At the AM05 level, MnTi4Zr (space group #2) shows a density of electronic states g(E) within roughly 0.4 eV on either side of the Fermi level of 1.055 states/eV per atom.
According to r²SCAN, a Ga-for-Si substitution (Ga_{Si}) (3-fold site) in PtZrSi2 (space group #63) (on 1 of 36 sublattice sites) has a density of electronic states g(E) within roughly 0.4 eV on either side of the Fermi level of 0.238 states/eV per atom.
According to optB88-vdW, Mo3Ti5C2N2 (space group #5) has a density of electronic states g(E) within roughly 0.4 eV on either side of the Fermi level of 0.643 states/eV per atom.
According to GGA-PBEsol, Al15Ag6Y6Ge (space group #1) has a density of electronic states g(E) within roughly 0.4 eV on either side of the Fermi level of 0.380 states/eV per atom.
At the GGA-PBEsol level, Co3Pd (space group P4/mmm) shows a density of electronic states g(E) within roughly 0.4 eV on either side of the Fermi level of 1.094 states/eV per atom, a DOS spin polarization near EF of -65.44 % and a largest local spin magnetic moment μ_spin of 1.791 μ_B.
According to GGA-PBEsol, Pt6Co5Fe (space group #123) has a density of electronic states g(E) within roughly 0.4 eV on either side of the Fermi level of 1.123 states/eV per atom, a DOS spin polarization near EF of -51.88 %, a Hill shear modulus of 123.1 GPa, a polycrystalline Young's modulus (Hill) of 317.2 GPa, a second-order elastic constant C11 of 478.5 GPa and a second-order elastic constant C12 of 107.3 GPa.
According to HSEsol, a neutral O vacancy (V_{O}) (site 3 of 3) in Ta2Sr3O7 (space group #139) (24-atom supercell) has a density of electronic states g(E) within roughly 0.4 eV on either side of the Fermi level of 0.237 states/eV per atom.
According to TM, neutral Al on the Ge site (Al_{Ge}) in AlNi4Ge (space group #26) (24-atom supercell) has a density of electronic states g(E) within roughly 0.4 eV on either side of the Fermi level of 0.575 states/eV per atom.